First-principles data

GGA-PBEsol gives MnFe2Pd4Pt5 (Pmm2) a unit cell volume of 171.0 Å³ and a number of formula units Z of 1.
GGA-PBEsol gives InGaAs2O8 (Immm) a unit cell volume of 249.6 Å³ and a number of formula units Z of 2.
GGA-PBE predicts that AlGaNP (Pc) has a unit cell volume (16 atoms) of 251.2 Å³.
GGA-PBEsol gives ZrTiVN3 (P3m1) a unit cell volume (Z = 1) of 59.10 Å³ and a volume per atom of 9.849 Å³.
r²SCAN+rVV10 predicts that Mg3MnFe2Pt6 (Cmmm) (remark: not the ground state) has a unit cell volume (24 atoms) of 355.6 Å³ and a volume per atom of 14.82 Å³.
r²SCAN+U+rVV10 predicts that Rb3NaMn2Br9 (P-3m1) has a unit cell volume (15 atoms) of 457.3 Å³.
r²SCAN gives LiReO3 (Pnna) a unit cell volume of 193.0 Å³ and a number of atoms in the cell of 20.
r²SCAN gives Ca2MgGa3 (Cm) a unit cell volume of 270.7 Å³ and a number of atoms in the cell of 12.
r²SCAN predicts that Cu3AgSO (R3m) has a unit cell volume (hexagonal axes) of 296.5 Å³ and a number of atoms in the cell of 18.
GGA-PBEsol predicts that Cd7S2Se2Te3 (R-3m) has a unit cell volume (hexagonal axes) of 990.6 Å³ and a number of atoms in the cell of 42.
GGA-PBE predicts that Zn3SSe2 (I-4m2) has a unit cell volume of 271.0 Å³, a number of formula units Z of 2 and a volume per atom of 22.59 Å³.
r²SCAN predicts that ZrPd2Hg (Fmmm) has a unit cell volume of 279.7 Å³ and a number of formula units Z of 4.